Computed values

r2SCAN meta-GGA run on rhombohedral GaRu4Mn2Ge (R-3m) finished: Ga quadrupolar coupling magnitude = 1.64 MHz, frequency of the uppermost Ga NQR line = 0.818 MHz, principal component of the electric field gradient at the germanium site = -0.50 ×10²¹ V/m², Ge quadrupolar asymmetry parameter ηQ = 0.00, Ge quadrupolar coupling magnitude = 2.37 MHz, frequency of the uppermost Ge NQR line = 0.396 MHz
r2SCAN meta-GGA run on monoclinic NaSO2 (P2/c) finished: S quadrupolar coupling magnitude = 23.7 MHz, frequency of the uppermost S NQR line = 13.1 MHz
r2SCAN meta-GGA run on La2Ir3PdSb4 (P-4m2) finished: Pd quadrupolar coupling magnitude = 21.6 MHz, frequency of the uppermost Pd NQR line = 6.48 MHz
r2SCAN+rVV10 run on monoclinic BaAsS3 (P21/c) finished: As quadrupolar coupling magnitude = 9.56 MHz, frequency of the uppermost As NQR line = 4.91 MHz